{"formula": "orthorhombic NiCu₅Sn₂", "sg": "Amm2, orthorhombic", "xc": "MACE-MPA-0 (machine-learned potential)", "unit cell volume (16 atoms) [Å³]": 226.8, "volume per atom [Å³]": 14.18}
{"formula": "tetragonal Hf₄ZnIn₁₀Al", "sg": "P4mm, tetragonal", "xc": "r²SCAN+rVV10", "unit cell volume [Å³]": 332.3, "number of atoms in the cell": 16}
{"formula": "rhombohedral Sc₃In₃ZrSe₈", "sg": "R-3m, rhombohedral", "xc": "r²SCAN", "volume of the conventional unit cell (hexagonal axes) [Å³]": 1203, "number of atoms in the cell": 45}
{"formula": "trigonal Li₄BeTeBr₄", "sg": "P3m1, trigonal", "xc": "r²SCAN", "unit cell volume [Å³]": 214.5, "number of atoms in the cell": 10}
{"formula": "hexagonal Sn₂CuIn", "sg": "P-6m2, hexagonal", "xc": "GGA-PBEsol", "unit cell volume [Å³]": 91.02, "number of formula units Z": 1}
{"formula": "B2 ZnAu", "xc": "AM05", "unit-cell volume (Z = 1) [Å³]": 30.63}
{"formula": "monoclinic Zn₃CdS₂SeTe", "sg": "Cm, monoclinic", "xc": "r²SCAN", "unit-cell volume [Å³]": 765.5, "number of atoms in the cell": 32}
{"formula": "rhombohedral Sn₂GeSi₅", "sg": "R3m, rhombohedral", "xc": "rev-vdW-DF2", "volume of the conventional unit cell (hexagonal axes) [Å³]": 587.0, "number of atoms in the cell": 24, "volume per atom [Å³]": 24.46}